First-principles data

orthorhombic yttrium scandium oxide (YScO3) (Ibca), yttrium vacancy (VY), site 8d at 0.25 0.03 0, in the growth that favours it most by r2SCAN with HSE06 band edges (remark: further charges may be stable) => defect formation energy at mid-gap 2.13 eV